First-principles data

Rb3La3US8 (R-3m) / r2SCAN+rVV10 / magnetization M: 0.13 μ_B/atom
Cr₂Se₂S (Pbcn, no. 60) / r2SCAN+rVV10 / magnetization M: 1.20 μ_B/atom
NaTl₃Np₂S₆ (C2/m, no. 12) / r2SCAN+rVV10 / magnetization M: 0.00 μ_B/atom
CeRh₃ (Pm3̄m, no. 221) / rVV10 / magnetization M: 0.00 μ_B/atom
CoIrPt6 (I4/mmm) / r2SCAN / magnetization M: 0.00 μ_B/atom
CaMn₅Cl₁₂ (C2/m, no. 12) / r2SCAN+U+rVV10 / magnetization M: 0.28 μ_B/atom
SrCaScO₃Cl (P4/nmm, no. 129) / r2SCAN+rVV10 / magnetization M: 0.00 μ_B/atom
InTiO₃ (C2/m, no. 12) / r2SCAN+U / magnetization M: 0.00 μ_B/atom